With r2SCAN, we obtain for rhombohedral In5Se2S4 (R-3m) an atomic volume of 24.2 Å³ per atom.
Calculations on tetragonal LaAgMgCd4 (P4/mmm) with HSE06 yield an atomic volume of 25.6 Å³ per atom.
Calculations on CdZn3Se2Te2 (R3m) (+1.5% uniaxial strain along [11-20]) with PBEsol yield an atomic volume of 26.7 Å³ per atom.
Calculations on orthorhombic Cu6BiSbSe8 (Amm2) (biaxially strained by +3.6% in the (001) plane) with PET-MAD-S 1.6 (machine-learned potential) yield an atomic volume of 23.5 Å³ per atom.
Calculations on monoclinic Y4GaSb (C2/c) with r2SCAN yield an atomic volume of 28.5 Å³ per atom.
Calculations on Mg3BeSe4 (P-43m) with PBEsol yield an atomic volume of 23.6 Å³ per atom.
With LAK, we obtain for orthorhombic EuCdGeSe4 (Ama2) an atomic volume of 29.0 Å³ per atom.
Calculations on rhombohedral Zn3InAlO6 (R3m) with r2SCAN yield an atomic volume of 11.4 Å³ per atom.
With r2SCAN+rVV10, we obtain for orthorhombic Ba4P2O (Pbca) an atomic volume of 31.5 Å³ per atom.
With r2SCAN, we obtain for monoclinic Ni3Rh4 (Cm) an atomic volume of 12.6 Å³ per atom.
Calculations on monoclinic Co5Ga (C2/m) with r2SCAN yield an atomic volume of 11.3 Å³ per atom.
Calculations on rhombohedral Rb3NaIrO6 (R-3c) with r2SCAN yield an atomic volume of 17.5 Å³ per atom.
Calculations on rhombohedral SrSn3S4 (R3m) with r2SCAN yield an atomic volume of 27.4 Å³ per atom.
Calculations on tetragonal Al3NAs2 (I-4m2) (uniaxially strained by -1.5% along [110]) with mBEEF yield an atomic volume of 17.5 Å³ per atom.
With OFR2, we obtain for tetragonal ordered Hf0.25Ti0.75GaSb (I4mm) an atomic volume of 19.3 Å³ per atom.
Calculations on triclinic In2Si2S3O3 (P1) (uniaxially strained by +1% along [001]) with HSE06 yield an atomic volume of 17.3 Å³ per atom.
Calculations on trigonal ordered MgSe0.5Te0.5 (P3m1) with PBEsol yield an atomic volume of 29.6 Å³ per atom.
Calculations on monoclinic Pb2Cu(PO4)2 (C2/m) with r2SCAN+U yield an atomic volume of 14.7 Å³ per atom.
With r2SCAN+rVV10, we obtain for C7H5CuN6S (P21/c) an atomic volume of 10.9 Å³ per atom.
With SG4, we obtain for Ba3Ti2O7 (Imm2) (-2% biaxial strain in the (010) plane) an atomic volume of 13.7 Å³ per atom.
Calculations on trigonal ordered Hf0.8Ti0.2S1.2Se0.8 (P3m1) (uniaxially strained by -1% along [1-100]) with rVV10 yield an atomic volume of 23.2 Å³ per atom.
Calculations on monoclinic TlBiCd2O6 (P2_1/c) with r2SCAN yield an atomic volume of 13.5 Å³ per atom.
Calculations on half-Heusler TiPtGe (F-43m) (biaxially strained by -1.5% in the (110) plane) with MACE-MPA-0 (machine-learned potential) yield an atomic volume of 17.7 Å³ per atom.
With BLYP, we obtain for cubic NbRh2Al (Fm-3m) an atomic volume of 15.9 Å³ per atom.
With OFR2, we obtain for tetragonal AuIn3As2Te2 (P-4m2) (2 GPa) an atomic volume of 29.3 Å³ per atom.
With PBEsol, we obtain for trigonal Mg2Zn4SeTe5 (P3m1) an atomic volume of 28.6 Å³ per atom.
Calculations on SiTeI (C2/m) with r2SCAN+rVV10 yield an atomic volume of 35.3 Å³ per atom.
With r2SCAN+rVV10, we obtain for In2SnTe2 (C2/m) an atomic volume of 32.9 Å³ per atom.
With r2SCAN+SOC, we obtain for tetragonal Mo4NbN4 (I4/m) an atomic volume of 10.8 Å³ per atom.
With HSE06, we obtain for monoclinic ordered Cu5Sn0.5Ge0.5 (C2/m) (6 GPa) an atomic volume of 12.5 Å³ per atom.
Calculations on RuCuAl4 (C2/m) with PBEsol yield an atomic volume of 13.8 Å³ per atom.
With r2SCAN, we obtain for orthorhombic W2RuB2 (Immm) an atomic volume of 11.1 Å³ per atom.